Simulation summary

Formula  Space group  Theory  Result
Na2BiInS4  P2/m  DFT (r2SCAN)  nearest neighbours (In–S) 2.67 Å; nearest neighbours (Bi–S) 2.81 Å; nearest neighbours (Na–S) 2.85 Å
monoclinic K$_{3}$PuSe$_{4}$  P2/c  r²SCAN+rVV10  nearest neighbours (Pu–Se) 2.71 Å; nearest neighbours (K–Se) 3.15 Å
triclinic RbCu2UBr8  P-1  r²SCAN+U  nearest neighbours (Cu–Br) 2.27 Å; nearest neighbours (U–Br) 2.75 Å; nearest neighbours (Rb–Br) 3.54 Å
tetragonal LaSc$_{2}$Fe  P4/mmm  DFT (r2SCAN)  nearest neighbours (Sc–Fe) 2.77 Å; nearest neighbours (La–La) 3.28 Å
orthorhombic Cu$_{5}$Al$_{2}$Si  Pbam  DFT (r2SCAN)  nearest neighbours (Cu–Si) 2.50 Å; nearest neighbours (Cu–Al) 2.55 Å
CaCr2F10  C2  r²SCAN+U  nearest neighbours (Cr–F) 1.73 Å; nearest neighbours (Ca–F) 2.23 Å
Ag2CuF5  Pbam  r²SCAN+U  nearest neighbours (Cu–F) 1.90 Å; nearest neighbours (Ag–F) 2.28 Å
orthorhombic Ag$_{5}$Au$_{2}$Al  Pbam  DFT (r2SCAN)  nearest neighbours (Au–Al) 2.71 Å; nearest neighbours (Ag–Ag) 2.82 Å
monoclinic C$_{12}$H$_{14}$BrNO$_{2}$  P2$_{1}$  r²SCAN+rVV10  nearest neighbours (H–O) 0.98 Å; nearest neighbours (C–H) 1.08 Å; nearest neighbours (C–O) 1.22 Å; nearest neighbours (C–C) 1.38 Å; nearest neighbours (C–N) 1.40 Å; nearest neighbours (C–Br) 1.90 Å
hexagonal PtPb  P6$_{3}$/mmc  DFT (r2SCAN)  nearest neighbours (Pt–Pt) 2.76 Å; nearest neighbours (Pt–Pb) 2.85 Å
triclinic RbInI$_{3}$  P$\bar{1}$  r²SCAN+rVV10  nearest neighbours (In–I) 2.76 Å; nearest neighbours (In–In) 2.76 Å; nearest neighbours (Rb–I) 3.70 Å
CaCo4O8  C2/m  r²SCAN+U  nearest neighbours (Co–O) 1.86 Å; nearest neighbours (Ca–O) 2.37 Å
cubic Rb$_{2}$YPuO$_{6}$  Fm$\bar{3}$m  r²SCAN+U  nearest neighbours (Pu–O) 2.01 Å; nearest neighbours (Y–O) 2.27 Å; nearest neighbours (Rb–O) 3.03 Å
triclinic C$_{16}$H$_{20}$Mo$_{6}$N$_{6}$NiO$_{22}$  P$\bar{1}$  r²SCAN+rVV10  nearest neighbours (O–H) 0.97 Å; nearest neighbours (N–H) 1.02 Å; nearest neighbours (C–H) 1.08 Å; nearest neighbours (C–N) 1.34 Å; nearest neighbours (C–C) 1.37 Å; nearest neighbours (Mo–O) 1.70 Å
hexagonal Zr$_{5}$SiSb$_{3}$  P6$_{3}$/mcm  DFT (r2SCAN)  nearest neighbours (Zr–Si) 2.68 Å; nearest neighbours (Zr–Zr) 2.92 Å; nearest neighbours (Zr–Sb) 2.98 Å
monoclinic PtSn$_{2}$  P2$_{1}$/c  DFT (r2SCAN)  nearest neighbours (Pt–Sn) 2.67 Å